First-principles data

Formula  Space group  Theory  Remark  Result
La3AgGeS7  P63  r²SCAN  signs depend on the cell's orientation  Pockels coefficient (r51) -0.51 pm/V; Pockels coefficient (r33) -0.36 pm/V; Pockels coefficient (r13) -0.19 pm/V; Pockels coefficient (r41) 0.13 pm/V
AlInP2Se8  P222  r2SCAN and r2SCAN+rVV10  signs depend on the cell's orientation  Pockels coefficient (r41) -3.91 pm/V; Pockels coefficient (r52) -2.33 pm/V; Pockels coefficient (r63) -1.86 pm/V
lanthanum orthotantalate (LaTaO4)  Cmc21  r²SCAN  signs depend on the cell's orientation  Pockels coefficient (r51) -12.8 pm/V; Pockels coefficient (r33) -9.04 pm/V; Pockels coefficient (r13) -4.37 pm/V; Pockels coefficient (r23) -2.26 pm/V; Pockels coefficient (r42) -0.37 pm/V
ZnBiO3  R3  r²SCAN  signs depend on the cell's orientation  Pockels coefficient (r51) 4.93 pm/V; Pockels coefficient (r41) -3.64 pm/V; Pockels coefficient (r11) -2.87 pm/V; Pockels coefficient (r33) -2.73 pm/V; Pockels coefficient (r22) -1.29 pm/V; Pockels coefficient (r13) 0.88 pm/V
Ba2AlSbSe5  Cmc21  r2SCAN and r2SCAN+rVV10  signs depend on the cell's orientation  Pockels coefficient (r51) -63.2 pm/V; Pockels coefficient (r23) -3.46 pm/V; Pockels coefficient (r33) -2.10 pm/V; Pockels coefficient (r13) -1.54 pm/V; Pockels coefficient (r42) -0.06 pm/V
AgBaB3S6  Cc  r²SCAN  signs depend on the cell's orientation  Pockels coefficient (r42) 0.66 pm/V; Pockels coefficient (r13) 0.48 pm/V; Pockels coefficient (r31) 0.09 pm/V; Pockels coefficient (r53) -0.03 pm/V
CuBe2GaS4  I-42m  r²SCAN  signs depend on the cell's orientation  Pockels coefficient (r41) -0.39 pm/V; Pockels coefficient (r63) -0.35 pm/V
GaSm3O6  Cmc21  r²SCAN  signs depend on the cell's orientation  Pockels coefficient (r33) 1.98 pm/V; Pockels coefficient (r23) -1.20 pm/V; Pockels coefficient (r51) -1.19 pm/V; Pockels coefficient (r13) -1.05 pm/V; Pockels coefficient (r42) -0.81 pm/V
GaYBa2S5  Cmc21  r2SCAN and r2SCAN+rVV10  signs depend on the cell's orientation  Pockels coefficient (r23) -1.84 pm/V; Pockels coefficient (r42) -1.50 pm/V; Pockels coefficient (r33) -1.44 pm/V; Pockels coefficient (r13) 0.84 pm/V; Pockels coefficient (r51) 0.58 pm/V
51R-SiC  R3m  r²SCAN  signs depend on the cell's orientation  Pockels coefficient (r51) 0.27 pm/V; Pockels coefficient (r13) 0.25 pm/V; Pockels coefficient (r33) -0.08 pm/V; Pockels coefficient (r22) -0.03 pm/V
ZnO  P63mc  r²SCAN  signs depend on the cell's orientation  Pockels coefficient (r33) 4.28 pm/V; Pockels coefficient (r13) -2.13 pm/V; Pockels coefficient (r51) -2.04 pm/V
Ga7BN8  Cm  r²SCAN  signs depend on the cell's orientation  Pockels coefficient (r11) -0.74 pm/V; Pockels coefficient (r42) -0.49 pm/V; Pockels coefficient (r21) 0.47 pm/V; Pockels coefficient (r62) 0.38 pm/V; Pockels coefficient (r23) -0.36 pm/V; Pockels coefficient (r31) 0.33 pm/V
AlMnSi  I4mm  r²SCAN  signs depend on the cell's orientation  Pockels coefficient (r33) -1.28 pm/V; Pockels coefficient (r51) 0.18 pm/V; Pockels coefficient (r13) 0.04 pm/V
Cd3Te2Se  Cc  r2SCAN and r2SCAN+rVV10  signs depend on the cell's orientation  Pockels coefficient (r51) -2.88 pm/V; Pockels coefficient (r13) -2.82 pm/V; Pockels coefficient (r31) 0.03 pm/V; Pockels coefficient (r53) 0.02 pm/V
Mg2TeS  R3m  r2SCAN and r2SCAN+rVV10  signs depend on the cell's orientation  Pockels coefficient (r13) 0.75 pm/V; Pockels coefficient (r33) 0.48 pm/V; Pockels coefficient (r51) 0.34 pm/V; Pockels coefficient (r22) 0.13 pm/V